When ZnSiCS (R3m, rhombohedral) is calculated with PBE+D3(BJ), the cell volume (hexagonal axes) is 185.3 Å³ and the number of atoms in the cell is 12.
When Y5Sc3As2P6 (R-3m) is calculated with r2SCAN meta-GGA, the cell volume (hexagonal axes) is 1049 Å³ and the number of atoms in the cell is 48.
When diamond-cubic Ge is calculated with DFT (PBEsol), the cell volume is 185.4 Å³, the number of atoms in the cell is 8 and the volume per atom is 23.17 Å³.
We ran PET-OMat-S (machine-learned potential) on Mg₂SSe (F4̄3m, cubic) and found that its cell volume (64 atoms) is 1599 Å³.